Calculations on CaZrNi2 (space group P4/mmm) with DFT-r2SCAN yield an ε2^inter(0.5 eV) of 38, an ε2^inter(0.75 eV) of 49, an ε2^inter(1 eV) of 41, an ε2^inter(1.25 eV) of 23, an ε2^inter(1.5 eV) of 16 and an ε2^inter(2 eV) of 15.
Calculations on La3Cu4Al4 (space group I-43m) with DFT-r2SCAN yield an ε2^inter(0.5 eV) of 47, an ε2^inter(0.75 eV) of 44, an ε2^inter(1 eV) of 47, an ε2^inter(1.25 eV) of 37, an ε2^inter(1.5 eV) of 25 and an ε2^inter(2 eV) of 25.
Calculations on TiCoNi2 (space group I4/mmm) with DFT-r2SCAN yield an ε2^inter(3 eV) of 31 and an ε2^inter(5 eV) of 9.1.
Calculations on YRuPd2B (space group P4/mmm) with DFT-r2SCAN yield an ε2^inter(3 eV) of 15 and an ε2^inter(5 eV) of 9.0.
With DFT-r2SCAN, we obtain for AuHfN (space group I4/mmm) an ε2^inter(0.5 eV) of 2.4, an ε2^inter(0.75 eV) of 1.2, an ε2^inter(1 eV) of 16, an ε2^inter(1.25 eV) of 22, an ε2^inter(1.5 eV) of 15 and an ε2^inter(2 eV) of 5.9.
Calculations on Mg2Ag3Al (space group Cmcm) with DFT-r2SCAN yield an ε2^inter(0.5 eV) of 49, an ε2^inter(0.75 eV) of 26, an ε2^inter(1 eV) of 17, an ε2^inter(1.25 eV) of 14, an ε2^inter(1.5 eV) of 14 and an ε2^inter(2 eV) of 25.
With DFT-r2SCAN, we obtain for BaNiPtGe2 (space group I-4m2) an ε2^inter(0.5 eV) of 27, an ε2^inter(0.75 eV) of 13, an ε2^inter(1 eV) of 14, an ε2^inter(1.25 eV) of 21, an ε2^inter(1.5 eV) of 26 and an ε2^inter(2 eV) of 8.6.
With DFT-r2SCAN, we obtain for ScTiGa (space group P4/nmm) an ε2^inter(3 eV) of 10 and an ε2^inter(5 eV) of 6.0.